DFT results

According to PET-OMAD-S (machine-learned potential), orthorhombic Zn₂SnTe₄ (space group Fmm2) (remark: doubtful: the cell isn't fully relaxed) has a cell volume (28 atoms) of 863.3 Å³.
At the HSE06 hybrid DFT level, perovskite CaSnO₃ shows a cell volume of 246.6 Å³ and a number of atoms in the cell of 20.